Simulation summary

cubic ZnMgSi (F4̄3m)
functional: DFT-r2SCAN
imaginary part of the interband dielectric function at 0.5 eV: 1.4
imaginary part of the interband dielectric function at 0.75 eV: 1.3
imaginary part of the interband dielectric function at 1 eV: 0.12
imaginary part of the interband dielectric function at 1.25 eV: 0.04
imaginary part of the interband dielectric function at 1.5 eV: 0.02
imaginary part of the interband dielectric function at 2 eV: 22

tetragonal BiAgLi₂S₄ (I4̄2m)
functional: r2SCAN+D4
remark: doubtful
low-frequency dielectric constant: 12

tetragonal SnMg₈ (I4/mmm)
functional: DFT-r2SCAN
E_f: 0.0 eV/atom

rhombohedral KPO₂NH (R3̄)
functional: DFT-r2SCAN
root-mean-square displacement of nitrogen along the c axis at 298 K: 0.110 angstrom
rms displacement of N perpendicular to c at 298 K: 0.098 angstrom
root-mean-square displacement of hydrogen along the c axis at 298 K: 0.142 angstrom
rms displacement of H perpendicular to c at 298 K: 0.156 angstrom

Cs3RbMo2O8 (P-3m1)
functional: r2SCAN+SOC
VB spin splitting: 0.00 meV
VB spin-splitting coefficient α: 0.00 eV Å
conduction-band spin splitting Δc: 0.00 meV
linear spin-splitting coefficient of the conduction band: 0.00 eV Å

monoclinic C₂₁H₁₄N₂O (P2₁)
functional: r2SCAN+rVV10
energy above hull (E_hull): 165 meV per atom
cohesion energy: 5.50 eV/atom
mass density: 1.39 g/cc

MnFe4Ni3 (C2)
functional: DFT-PBEsol
remark: doubtful
E_f: 0.0 eV/atom

tetragonal IrZrLa (P4/nmm)
functional: DFT-r2SCAN
asymmetry parameter of the electric field gradient at La: 0.00
size of the La NMR quadrupolar coupling CQ: 32.5 MHz
principal component of the electric field gradient at the zirconium site: 6.10 ×10²¹ V/m²
asymmetry parameter of the electric field gradient at Zr: 0.00

monoclinic Sn₂CrBa₃O₉ (C2/m)
functional: r2SCAN+U
net magnetic moment μ: 0.0 Bohr magnetons per atom

SiC₂N₄(100) [Pn3̄m] with an Ag(100) [Fm3̄m] overlayer
functional: r2SCAN+rVV10
shortest nearest-neighbour distance across the interface: 2.27 angstrom
interface dipole Δ: -2.30 eV

monoclinic Ta₂MnSe₆ (C2/m)
functional: r2SCAN+SOC
spin magnetisation: 0.22 T

tetragonal Mn₃Sr₂As₂O₂ (I4/mmm), (100) face, 5.8 Å thick layer
functional: vdW-DF
electron work function: 2.7 eV

La2NiBeI (P-6m2)
functional: r2SCAN+rVV10
I 5p electron count per atom (filled states): 5.2
band center ε_5p − EF of occupied I states: -4.81 eV

cubic Au₂S (Pn3̄m), (110) face
functional: DFT-r2SCAN
surface ionization potential (IP): 5.9 eV

Sr3Fe2B4C4AsP (Aea2), u: 6.6, double counting: fixed, bands: pbesol, kelvin: 600
functional: PBEsol+DMFT at 600 K with U = 6.6 eV and a fixed double counting
DMFT magnetic-ion character of the band-edge states (lesser of the two edge values, 0 if there is no gap or a broad band defines it): 0.00 %

orthorhombic Ti₄BaN₆ (Cmcm)
functional: DFT-r2SCAN
principal component of the electric field gradient at the barium site: -19.3 ×10²¹ V/m²
asymmetry parameter of the electric field gradient at Ba: 0.97
size of the Ba NMR quadrupolar coupling CQ: 110 MHz
frequency of the uppermost Ba NQR line: 63.3 MHz